First-principles data

Na3CrH7 (space group No. 8) / DFT-r2SCAN / unit cell volume: 223.5 Å³ / number of atoms in the cell: 22